Ta5Sb4 (space group I4/m)
functional: DFT (r2SCAN)
heat capacity at 50 K and constant volume: 77.4 J/(mol K)
heat capacity at 100 K and constant volume: 160.2 J/(mol K)
heat capacity at 200 K and constant volume: 205.2 J/(mol K)
heat capacity at 298 K and constant volume: 215.1 J/(mol K)
heat capacity at 600 K and constant volume: 222.3 J/(mol K)
heat capacity at 1000 K and constant volume: 223.2 J/(mol K)

HgCu₂O₄ (space group #141)
functional: DFT (r2SCAN)
heat capacity at 50 K and constant volume: 33.6 J/(mol K)
heat capacity at 100 K and constant volume: 62.3 J/(mol K)
heat capacity at 200 K and constant volume: 107.1 J/(mol K)
heat capacity at 298 K and constant volume: 133.7 J/(mol K)
heat capacity at 600 K and constant volume: 162.4 J/(mol K)
heat capacity at 1000 K and constant volume: 170.1 J/(mol K)

potassium metaarsenate (KAsO3) (space group #19)
functional: DFT (r2SCAN)
heat capacity at 50 K and constant volume: 30.0 J/(mol K)
heat capacity at 100 K and constant volume: 55.0 J/(mol K)
heat capacity at 200 K and constant volume: 81.5 J/(mol K)
heat capacity at 298 K and constant volume: 95.5 J/(mol K)
heat capacity at 600 K and constant volume: 114.0 J/(mol K)
heat capacity at 1000 K and constant volume: 120.5 J/(mol K)
experiment: KAsO3 (phase not stated): heat capacity = 106 J/(mol K) (290 to 372 K, mean over range, previously fused)

MgB2C2 (space group Cmce)
functional: DFT (r2SCAN)
heat capacity at 50 K and constant volume: 3.0 J/(mol K)
heat capacity at 100 K and constant volume: 15.5 J/(mol K)
heat capacity at 200 K and constant volume: 41.0 J/(mol K)
heat capacity at 298 K and constant volume: 62.0 J/(mol K)
heat capacity at 600 K and constant volume: 98.5 J/(mol K)
heat capacity at 1000 K and constant volume: 113.5 J/(mol K)

Ni₅Sr₆O₁₅ (space group #155)
functional: r²SCAN+U
heat capacity at 50 K and constant volume: 88 J/(mol K)
heat capacity at 100 K and constant volume: 224 J/(mol K)
heat capacity at 200 K and constant volume: 408 J/(mol K)
heat capacity at 298 K and constant volume: 507 J/(mol K)
heat capacity at 600 K and constant volume: 606 J/(mol K)
heat capacity at 1000 K and constant volume: 632 J/(mol K)

Ba2ZnGeO (space group P21/m)
functional: r²SCAN+rVV10
heat capacity at 50 K and constant volume: 53.0 J/(mol K)
heat capacity at 100 K and constant volume: 90.0 J/(mol K)
heat capacity at 200 K and constant volume: 112.5 J/(mol K)
heat capacity at 298 K and constant volume: 118.5 J/(mol K)
heat capacity at 600 K and constant volume: 123.0 J/(mol K)
heat capacity at 1000 K and constant volume: 124.0 J/(mol K)

Ba₇FeB₆O₁₈ (space group #148)
functional: r²SCAN+U
heat capacity at 50 K and constant volume: 150 J/(mol K)
heat capacity at 100 K and constant volume: 314 J/(mol K)
heat capacity at 200 K and constant volume: 477 J/(mol K)
heat capacity at 298 K and constant volume: 566 J/(mol K)
heat capacity at 600 K and constant volume: 704 J/(mol K)
heat capacity at 1000 K and constant volume: 758 J/(mol K)

BaTi₃B₄O₁₂ (space group #5)
functional: r²SCAN+U
heat capacity at 50 K and constant volume: 38 J/(mol K)
heat capacity at 100 K and constant volume: 120 J/(mol K)
heat capacity at 200 K and constant volume: 244 J/(mol K)
heat capacity at 298 K and constant volume: 318 J/(mol K)
heat capacity at 600 K and constant volume: 424 J/(mol K)
heat capacity at 1000 K and constant volume: 468 J/(mol K)

NASICON sodium titanium phosphate (NaTi2(PO4)3)
functional: DFT (r2SCAN)
heat capacity at 50 K and constant volume: 43 J/(mol K)
heat capacity at 100 K and constant volume: 117 J/(mol K)
heat capacity at 200 K and constant volume: 227 J/(mol K)
heat capacity at 298 K and constant volume: 293 J/(mol K)
heat capacity at 600 K and constant volume: 389 J/(mol K)
heat capacity at 1000 K and constant volume: 423 J/(mol K)

dicobalt nitride (Co2N) (space group #58)
functional: DFT (r2SCAN)
heat capacity at 50 K and constant volume: 10.5 J/(mol K)
heat capacity at 100 K and constant volume: 30.3 J/(mol K)
heat capacity at 200 K and constant volume: 51.6 J/(mol K)
heat capacity at 298 K and constant volume: 61.5 J/(mol K)
heat capacity at 600 K and constant volume: 70.8 J/(mol K)
heat capacity at 1000 K and constant volume: 73.5 J/(mol K)

Na2Pt(OH)6 (space group P-3)
functional: r²SCAN+rVV10
heat capacity at 50 K and constant volume: 30 J/(mol K)
heat capacity at 100 K and constant volume: 81 J/(mol K)
heat capacity at 200 K and constant volume: 160 J/(mol K)
heat capacity at 298 K and constant volume: 210 J/(mol K)
heat capacity at 600 K and constant volume: 280 J/(mol K)
heat capacity at 1000 K and constant volume: 314 J/(mol K)

copper germanate (CuGeO3) (space group #12)
functional: r²SCAN+rVV10
heat capacity at 50 K and constant volume: 14.0 J/(mol K)
heat capacity at 100 K and constant volume: 37.5 J/(mol K)
heat capacity at 200 K and constant volume: 71.0 J/(mol K)
heat capacity at 298 K and constant volume: 91.0 J/(mol K)
heat capacity at 600 K and constant volume: 113.5 J/(mol K)
heat capacity at 1000 K and constant volume: 120.5 J/(mol K)

SmKP₄O₁₂ (space group #15)
functional: DFT (r2SCAN)
heat capacity at 50 K and constant volume: 56 J/(mol K)
heat capacity at 100 K and constant volume: 130 J/(mol K)
heat capacity at 200 K and constant volume: 227 J/(mol K)
heat capacity at 298 K and constant volume: 288 J/(mol K)
heat capacity at 600 K and constant volume: 382 J/(mol K)
heat capacity at 1000 K and constant volume: 421 J/(mol K)

Hf₅Te₄ (space group #87)
functional: DFT (r2SCAN)
heat capacity at 50 K and constant volume: 97.2 J/(mol K)
heat capacity at 100 K and constant volume: 173.7 J/(mol K)
heat capacity at 200 K and constant volume: 209.7 J/(mol K)
heat capacity at 298 K and constant volume: 217.8 J/(mol K)
heat capacity at 600 K and constant volume: 223.2 J/(mol K)
heat capacity at 1000 K and constant volume: 224.1 J/(mol K)

MnCoO₃ (space group #148)
functional: r²SCAN+U
heat capacity at 50 K and constant volume: 7.0 J/(mol K)
heat capacity at 100 K and constant volume: 28.0 J/(mol K)
heat capacity at 200 K and constant volume: 68.0 J/(mol K)
heat capacity at 298 K and constant volume: 91.0 J/(mol K)
heat capacity at 600 K and constant volume: 114.5 J/(mol K)
heat capacity at 1000 K and constant volume: 121.0 J/(mol K)

PdMg₆O₈ (space group #225)
functional: DFT (r2SCAN)
heat capacity at 50 K and constant volume: 12 J/(mol K)
heat capacity at 100 K and constant volume: 68 J/(mol K)
heat capacity at 200 K and constant volume: 201 J/(mol K)
heat capacity at 298 K and constant volume: 274 J/(mol K)
heat capacity at 600 K and constant volume: 345 J/(mol K)
heat capacity at 1000 K and constant volume: 363 J/(mol K)

ThMnTe₃ (space group #63)
functional: r²SCAN+rVV10
heat capacity at 50 K and constant volume: 65.5 J/(mol K)
heat capacity at 100 K and constant volume: 102.5 J/(mol K)
heat capacity at 200 K and constant volume: 118.5 J/(mol K)
heat capacity at 298 K and constant volume: 122.0 J/(mol K)
heat capacity at 600 K and constant volume: 124.0 J/(mol K)
heat capacity at 1000 K and constant volume: 124.5 J/(mol K)

CrSn(PO4)2 (space group P21/m)
functional: r²SCAN+U
heat capacity at 50 K and constant volume: 28 J/(mol K)
heat capacity at 100 K and constant volume: 79 J/(mol K)
heat capacity at 200 K and constant volume: 151 J/(mol K)
heat capacity at 298 K and constant volume: 196 J/(mol K)
heat capacity at 600 K and constant volume: 259 J/(mol K)
heat capacity at 1000 K and constant volume: 283 J/(mol K)

NaAgPbBr4 (space group Imma)
functional: r²SCAN+rVV10
heat capacity at 50 K and constant volume: 103.6 J/(mol K)
heat capacity at 100 K and constant volume: 147.7 J/(mol K)
heat capacity at 200 K and constant volume: 166.6 J/(mol K)
heat capacity at 298 K and constant volume: 170.8 J/(mol K)
heat capacity at 600 K and constant volume: 173.6 J/(mol K)
heat capacity at 1000 K and constant volume: 174.3 J/(mol K)

FeCeGe₃ (space group #107)
functional: DFT (r2SCAN)
heat capacity at 50 K and constant volume: 41.0 J/(mol K)
heat capacity at 100 K and constant volume: 82.5 J/(mol K)
heat capacity at 200 K and constant volume: 110.0 J/(mol K)
heat capacity at 298 K and constant volume: 117.5 J/(mol K)
heat capacity at 600 K and constant volume: 123.0 J/(mol K)
heat capacity at 1000 K and constant volume: 124.0 J/(mol K)

2H-SnS2 (space group P-3m1)
functional: r²SCAN+rVV10
heat capacity at 50 K and constant volume: 15.3 J/(mol K)
heat capacity at 100 K and constant volume: 37.5 J/(mol K)
heat capacity at 200 K and constant volume: 60.6 J/(mol K)
heat capacity at 298 K and constant volume: 67.8 J/(mol K)
heat capacity at 600 K and constant volume: 72.9 J/(mol K)
heat capacity at 1000 K and constant volume: 74.1 J/(mol K)
experiment: heat capacity = 70.1 J/(mol K) (298.15 K)

CoScSi (space group #62)
functional: DFT (r2SCAN)
heat capacity at 50 K and constant volume: 7.5 J/(mol K)
heat capacity at 100 K and constant volume: 30.9 J/(mol K)
heat capacity at 200 K and constant volume: 56.7 J/(mol K)
heat capacity at 298 K and constant volume: 65.7 J/(mol K)
heat capacity at 600 K and constant volume: 72.3 J/(mol K)
heat capacity at 1000 K and constant volume: 73.8 J/(mol K)

Au₂BaGeSe₃S (space group #1)
functional: r²SCAN+rVV10
heat capacity at 50 K and constant volume: 92.0 J/(mol K)
heat capacity at 100 K and constant volume: 142.4 J/(mol K)
heat capacity at 200 K and constant volume: 179.2 J/(mol K)
heat capacity at 298 K and constant volume: 189.6 J/(mol K)
heat capacity at 600 K and constant volume: 196.8 J/(mol K)
heat capacity at 1000 K and constant volume: 198.4 J/(mol K)

Mn₂GeS₄ (space group #62)
functional: DFT (r2SCAN)
heat capacity at 50 K and constant volume: 40.6 J/(mol K)
heat capacity at 100 K and constant volume: 94.5 J/(mol K)
heat capacity at 200 K and constant volume: 142.8 J/(mol K)
heat capacity at 298 K and constant volume: 158.2 J/(mol K)
heat capacity at 600 K and constant volume: 170.1 J/(mol K)
heat capacity at 1000 K and constant volume: 172.9 J/(mol K)